[r2SCAN meta-GGA] rhombohedral YPdAu4 in R3m, no. 160: bulk modulus = 134 GPa
[r²SCAN+rVV10] tetragonal CsKNaAlH2F4 in I-4m2, no. 119: bulk modulus = 43 GPa
[GGA-PBEsol] monoclinic Cu2HgIn2Se5 in Cm, no. 8: bulk modulus = 60 GPa
[r2SCAN meta-GGA] Cs8NaAu6 in R-3: bulk modulus = 8 GPa
[r²SCAN+rVV10] monoclinic Ba2In3Bi2 in C2/m, no. 12: bulk modulus = 30 GPa
[r2SCAN meta-GGA] 2H-GaS: bulk modulus = 25 GPa; vs experiment: bulk modulus = 37 GPa
[r2SCAN meta-GGA] cubic Sc4MnRh6Si6 in Im-3m, no. 229: bulk modulus = 134 GPa
[PET-MAD-S 1.6 (machine-learned potential)] orthorhombic Ca2GaGe in Amm2, no. 38: bulk modulus = 44 GPa
[r²SCAN+rVV10] rhombohedral ZrTi6Sn4 in R-3m, no. 166: bulk modulus = 113 GPa
[r²SCAN+rVV10] orthorhombic OsTe3 in Pnnm, no. 58: bulk modulus = 72 GPa
[r²SCAN+rVV10] LiBi2 in C2/m: bulk modulus = 26 GPa
[DFT-LDA] CuGeSiP3 in Cm: bulk modulus = 102 GPa
[SevenNet-l3i5 (machine-learned potential)] rhombohedral Cu3Se2 in R32, no. 155, constrained to the Pd3Se2 lattice: bulk modulus = 30 GPa
[GGA-PBEsol] In2Al2AsSb3 in P-4m2: bulk modulus = 51 GPa
[r2SCAN meta-GGA] rhombohedral ZrTi2Ni9 in R-3m, no. 166: bulk modulus = 204 GPa
[r2SCAN meta-GGA] Mg3TeO6 in R-3: bulk modulus = 137 GPa